| crystal | symmetry | functional | cell volume [Å³] | number of atoms in the cell |
|---|---|---|---|---|
| tetragonal NiTi$_2$Zn$_2$ | P4/nmm | r²SCAN | 142.0 | 10 |